Calculated properties

Crystal, Space group, Theory, Remark, Magnetic moment [μB/formula unit]
double perovskite Ca₂FeOsO₆, -, PBEsol+U, -, 7.05
tetragonal CuCd₂GaTe₄, I4̄2m, HSE06+D3, -, 0.00
monoclinic Ba(N₃)Cl, P2₁/m, r2SCANh, -, 0.00
tetragonal Na₃LuSb₂, P4₂/nmc, DFT (r2SCAN), -, 0.00
SnSO4, P21/m, r2SCAN+rVV10, -, 0.00
tetragonal LiGa₂PN₄, I4̄, DFT (r2SCAN), -, 0.00
orthorhombic Y₅Al₂O₂, Imma, DFT-PBEsol, -, 0.00
Ta2NiS5, Cmcm, r2SCAN+rVV10, -, 0.00
Y6Co4NiPd, I4/mmm, DFT (r2SCAN), another spin order may be lower, 2.28
orthorhombic MgFe₂As, Cmcm, DFT (r2SCAN), the magnetic order is undecided, 5.19
hexagonal TaMoSe₄, P6̄m2, optB86b-vdW, -, 0.00
tetragonal HfAl₂Si, I4/mmm, DFT (r2SCAN), -, 0.00
tetragonal Ag₂BeSnS₄, I4̄2m, DFT (r2SCAN), -, 0.00
orthorhombic Cu₃Fe₅S₈, Pmc2₁, DFT (r2SCAN), -, 0.00
tetragonal ZrGaAl₂, I4/mmm, DFT-PBEsol, -, 0.00
monoclinic K₂ScNpSe₄, P2/m, r2SCAN+rVV10, -, 4.0
orthorhombic Nd₂NiGe₃, Imm2, DFT (r2SCAN), 4f moments left out, 0.00
hexagonal Gd₂Pb, P6₃/mmc, DFT (r2SCAN), -, 16.00
monoclinic Ag₂NbF₈, C2/m, r2SCAN+rVV10, -, 1.00
D022 TaPd₃, I4/mmm, r2SCAN+D4, -, 0.00
rhombohedral Mn₆GeSbO₁₂, R3, DFT (r2SCAN), the magnetic order is undecided, 7.0
tetragonal Au₄MnSe₄, I4̄2m, AM05, another spin order may be lower, 3.67
rhombohedral MnPd₄Al₃, R3̄m, DFT (r2SCAN), -, 4.41
tetragonal MnNbO₄, I4̄m2, vdW-DF-C09, -, 3.85